Simulation summary

Within r2SCAN+U, cobalt antimonate (CoSb2O6) (P-31m) is found to have a first-neighbor distance r(Sb–O) of 1.99 Å and a first-neighbor distance r(Co–O) of 2.17 Å. Y3ScAu2 (Pmc21) was studied in r2SCAN, where its first-neighbor distance r(Sc–Au) equals 2.82 Å and its first-neighbor distance r(Y–Au) equals 2.85 Å.